{"formula": "tin(IV) oxide (SnO2)", "sg": "#61", "xc": "rigid-ion Morse (force field)", "unit-cell volume [Å³]": 298.3, "number of atoms in the cell": 24}
{"formula": "TiScSi2", "sg": "#31", "xc": "r²SCAN", "cell volume V [Å³]": 130.7, "number of atoms in the cell": 8}
{"formula": "LiScMg2Sn2", "sg": "Fdd2", "xc": "r²SCAN", "conventional cell volume [Å³]": 1230, "number of atoms in the cell": 48}
{"formula": "SnCu3", "sg": "#194", "xc": "DFT-LDA", "volume of the unit cell (Z = 2) [Å³]": 107.4}
{"formula": "rutile tungsten(IV) oxide", "xc": "GGA-PBE", "cell volume [Å³]": 66.80, "number of formula units Z": 2, "volume per atom [Å³]": 11.13}
{"formula": "Hg4MgS4Se", "sg": "#160", "xc": "r²SCAN", "unit cell volume (hexagonal axes) [Å³]": 781.5, "number of formula units Z": 3}
{"formula": "Sn8Te5S3", "sg": "Cm", "xc": "rev-vdW-DF2", "unit-cell volume (32 atoms) [Å³]": 956.3}
{"formula": "L21 GaMnCo2", "xc": "GGA-PBEsol", "cell volume V (16 atoms) [Å³]": 178.8}
{"formula": "Pd12Th3Hf", "sg": "#164", "xc": "GGA-PBEsol", "unit cell volume (16 atoms) [Å³]": 276.9}
{"formula": "D03 Fe3Ga", "sg": "Fm-3m", "xc": "GGA-PBEsol", "conventional cell volume (Z = 4) [Å³]": 181.9}
{"formula": "ReWCr10", "sg": "P-1", "xc": "r²SCAN+rVV10", "unit cell volume [Å³]": 143.9, "number of formula units Z": 1}
{"formula": "Ga2GeS5", "sg": "#44", "xc": "r²SCAN", "conventional cell volume [Å³]": 360.5, "number of atoms in the cell": 16}
{"formula": "In3NSb2", "sg": "I-4m2", "xc": "r²SCAN+D3(BJ)-ATM", "conventional cell volume [Å³]": 323.8, "number of formula units Z": 2}
{"formula": "Ru5Ni", "sg": "P-6m2", "xc": "r²SCAN+rVV10", "cell volume V [Å³]": 77.91, "number of atoms in the cell": 6}
{"formula": "Ga4InP3As2", "sg": "#44", "xc": "r²SCAN+D4", "cell volume [Å³]": 440.3, "number of formula units Z": 2, "volume per atom [Å³]": 22.02}
{"formula": "Ni3VO8As", "sg": "#12", "xc": "r²SCAN+U", "cell volume (52 atoms) [Å³]": 551.2}